Simulation summary

MACE-MPA-0 (a learned potential that was trained on PBE), at its own relaxed structure and not DFT's gives pyrite-type OsS2 in Pa-3 a unit-cell volume of 181.1 Å³ and a number of atoms in the cell of 12. r2SCAN+D3(BJ) predicts that YAl3O6 in R3 has a unit cell volume (hexagonal axes) of 285.2 Å³ and a number of atoms in the cell of 30. DFT-r2SCAN predicts that CaZnUO5 in Pmmn has a volume of the unit cell (Z = 4) of 405.1 Å³. DFT (LDA) predicts that TaNb5 in Cmmm has a cell volume V (12 atoms) of 208.7 Å³ and a volume per atom of 17.39 Å³. DFT-PBEsol gives ilmenite-type CdSnO3 a cell volume (hexagonal axes) of 391.9 Å³, a number of atoms in the cell of 30 and a volume per atom of 13.06 Å³. MEAM (force field) gives CSi3 in P3m1 a conventional cell volume (Z = 1) of 60.41 Å³. PET-MAD-S 1.6 (machine-learned potential) predicts that Pt6InSb in P4/mmm has a cell volume of 131.4 Å³ and a number of atoms in the cell of 8. DFT (LDA) gives Li2PdGa in F-43m a unit cell volume of 210.2 Å³, a number of formula units Z of 4 and a volume per atom of 13.14 Å³. PET-MAD-S 1.6 (machine-learned potential) predicts that CdZnSe2 in Pmn21 has a conventional cell volume (8 atoms) of 204.9 Å³ and a volume per atom of 25.62 Å³. DFT-PBEsol gives TiMoRe2 in Fm-3m a conventional cell volume of 236.9 Å³, a number of formula units Z of 4 and a volume per atom of 14.81 Å³. PET-MAD-S 1.6 (machine-learned potential) predicts that Tl2ClBr in Amm2 has a cell volume of 262.1 Å³, a number of atoms in the cell of 8 and a volume per atom of 32.77 Å³. r2SCAN+D3(BJ) predicts that WTaSe2Te2 in P-6m2 has a unit cell volume (6 atoms) of 142.0 Å³.